First-principles data

r2SCAN run on La4ScZn (space group P4/mmm) finished: absorptive part of the interband relative permittivity at 0.5 eV = 58, absorptive part of the interband relative permittivity at 0.75 eV = 51, absorptive part of the interband relative permittivity at 1 eV = 39, absorptive part of the interband relative permittivity at 1.25 eV = 39, absorptive part of the interband relative permittivity at 1.5 eV = 33, absorptive part of the interband relative permittivity at 2 eV = 22